Computed values

Pt10CuAg (Cm) by DFT (PBEsol) -> mean density of states in a window of roughly ±0.4 eV centred on E_F 1.373 states/eV per atom, E_mix (ref. Pt₅Cu and Pt₅Ag, both Amm2) 4.445 meV/atom
Ca1 S4 Sn3 (No. 65) by r2SCAN meta-GGA -> fraction of incident sunlight absorbed by an opaque specimen 59 %, luminous transmittance of a 10 nm thick film 31 %, width of the hyperbolic frequency range 0.00 eV, avg. Im ε_inter for λ from 800 to 2500 nm 6.0
Mo1 Ti5 (No. 65) by PET-OMat-S (machine-learned potential) (remark: without LO-TO splitting) -> highest phonon wavenumber at q = 0 (without LO–TO splitting) 240 cm⁻¹
Au3 Ca1 Ge2 (No. 12) by r2SCAN meta-GGA -> optical dielectric constant (real part, 633 nm) -2.7, imaginary dielectric function ε_2(633 nm) 26
Cu1 Ga2 Hf1 (No. 123) by r2SCAN meta-GGA (remark: metallic, and in good metals electrons carry most of the heat) -> electronic thermal conductivity from the Wiedemann–Franz law at 300 K 51 W/mK, K/μ 1.74, compressional wave velocity 4.72 km/s, transverse sound velocity 2.69 km/s, mean acoustic wave velocity 2.99 km/s, Debye temperature θ_D 356 K, minimum phonon thermal conductivity 0.90 W/mK
Au1 Br2 Cl1 Cs1 (No. 139) by r2SCAN+rVV10 -> electron mass m* in the basal (ab) plane 0.11 m_e
Cs3 I1 O5 (No. 63), point defect Sr_Cs, 8e Wyckoff site, (x, y, z) = (0.27, 0, 0) by HSE06 hybrid DFT -> (0/+1) level relative to the valence band maximum 2.89 eV, (0/+1) level's depth below the conduction band minimum 1.09 eV, (-1/0) level relative to the valence band maximum 3.11 eV, (-1/0) level's depth below the conduction band minimum 0.87 eV
Ge4 Ru1 Zn1 (No. 140) by r2SCAN meta-GGA -> shear modulus G 75.8 GPa, E 187 GPa, ν 0.23, mass per unit volume 7.79 g/cm^3, bulk modulus (K) 117 GPa, universal anisotropy index (5G_V/G_R + K_V/K_R − 6) 0.33
P15 Sr1 (No. 2) by r2SCAN+rVV10 -> formation energy from the elements -0.18 eV/atom
Si1 Y1 Zn1 (No. 109) by r2SCAN meta-GGA -> unscreened Drude plasma energy 4.19 eV, lowest of the three principal unscreened plasma energies 4.14 eV, ħω of the lowest plasmon 14.74 eV, fraction of incident sunlight absorbed by an opaque specimen 53 %, luminous transmittance of a 10 nm thick film 34 %, width of the hyperbolic frequency range 0.00 eV
BaMg2Au2 (I4/mmm) by DFT (PBEsol) -> formation energy from the elements -0.60 eV/atom
Al2 Mn1 O24 P6 Sb2 (No. 148) by HSE06 hybrid DFT -> calculated VBM–CBM gap 5.30 eV
As1 Ga1 Sr1 (No. 156) by r2SCAN meta-GGA -> cell volume per atom 26.0 A^3/atom
ordered Hg₀.₂₅Zn₀.₇₅S₀.₅Te₀.₅ (No. 160) by r2SCAN meta-GGA -> mass per unit volume 5.852 g/cm^3, average nearest-neighbor distance 2.466 Å, a 4.134 Å, average of the 4 shortest interatomic distances from the Hg site 2.764 Å
O as an interstitial at the interface of CoSi2(110) on Si(110), 1.59×10¹⁴ per cm² by HSE06 hybrid DFT (remark: this method puts another site lower; an idealized interface; the same calculation in r2SCAN failed its lab check) -> n-type Schottky barrier height 0.44 eV, φ_B,p 0.71 eV
C16H26Cl2N2O16 (P-1) by HSE06 hybrid DFT -> calculated VBM–CBM gap 3.89 eV